Ni-Cu-Al compound NiCuAl in Imma by GGA-PBEsol -> unit cell volume (12 atoms) 147.9 Å³
strontium titanium tin oxide Sr₂TiSnO₆ in P4/mmm by TPSS -> unit cell volume (Z = 1) 129.0 Å³
cesium mercury sulfide Cs₂Hg₆S₇ in P4₂nm by B3LYP -> volume of the unit cell (30 atoms) 912.3 Å³
iron nickel boride FeNiB₂ in Pmc2₁ by revTPSS -> unit cell volume (Z = 2) 61.36 Å³
TaCuAl in Imma by EAM (force field) (remark: doubtful: it relaxed to a cell whose proportions differ from the given one's by over 8%) -> volume of the unit cell 182.6 Å³, number of formula units Z 4
lithium lanthanum iron oxide LiLa₂FeO₆ in R-3 by r2SCAN+U -> cell volume (hexagonal axes) 338.4 Å³, number of formula units Z 3
Ca2PtZn2P3 in P63/mmc by r²SCAN -> unit cell volume 310.9 Å³, number of formula units Z 2
Nb-Pt-Co compound NbPt₂Co in P4/mmm by PET-OMat-S (machine-learned potential) -> unit cell volume 59.07 Å³, number of atoms in the cell 4, volume per atom 14.77 Å³
PdAuZnAl in P4mm by r²SCAN -> volume of the conventional unit cell (Z = 1) 59.64 Å³
Li4Bi3 in Immm by DFT-LDA -> cell volume V 297.6 Å³, number of formula units Z 2, volume per atom 21.26 Å³
calcium arsenide CaAs₃ in C2/m by optB88-vdW -> unit cell volume (Z = 4) 381.1 Å³
strontium silver zinc phosphide Sr₂AgZn₂P₃ in P-3m1 by r²SCAN -> conventional cell volume (Z = 2) 348.8 Å³
Cs3V2Br9 in P-3m1 by r2SCAN+U+rVV10 -> cell volume (14 atoms) 445.9 Å³, volume per atom 31.85 Å³
strontium hafnium tin oxide Sr₂HfSnO₆ in Fm-3m by SevenNet-0 (machine-learned potential) -> unit-cell volume (40 atoms) 561.7 Å³
Na2Sb2O3S3 in R3 by GGA-PBE -> cell volume V (hexagonal axes, 30 atoms) 579.1 Å³
Mn-Fe-Ga compound MnFeGa in P6₃/mmc by r²SCAN -> conventional cell volume 79.92 Å³, number of atoms in the cell 6